DFT results

| Crystal | Space group | Method | Result |
|---|---|---|---|
| orthorhombic Cu2SiTe3 | Cmc21 | DFT-HSE06 | unit cell volume 631.9 Å³; number of atoms in the cell 24 |
| tetragonal W2P | P4/nmm | DFT (LDA) | unit-cell volume (Z = 2) 85.32 Å³ |